| Compound | Space group | Functional | Result |
|---|---|---|---|
| CsCl-type RbI | Pm-3m | PET-OMat-S (machine-learned potential) | volume of the conventional unit cell 90.78 Å³; number of formula units Z 1 |
| BPd | Cmcm, orthorhombic | DFT-HSE06 | conventional cell volume (8 atoms) 82.06 Å³; volume per atom 10.26 Å³ |
| HfSi2N4 | Pm | PET-OMAD-S (machine-learned potential) | cell volume V 171.4 Å³; number of atoms in the cell 14; volume per atom 12.24 Å³ |
| copper (Cu) | - | optB86b-vdW | unit cell volume 46.76 Å³; number of atoms in the cell 4 |
| Rh2Cu3 | C2/m | DFT-r2SCAN | unit-cell volume (Z = 2) 125.7 Å³ |
| HfReTi2 | Immm, orthorhombic | DFT-PBEsol | conventional cell volume (Z = 2) 136.3 Å³ |
| KO8P2Ru | P-1, triclinic | DFT-r2SCAN | volume of the conventional unit cell (12 atoms) 167.2 Å³ |
| Ba8P3Sb | Amm2, orthorhombic | DFT-HSE06 | unit cell volume (24 atoms) 909.7 Å³; volume per atom 37.91 Å³ |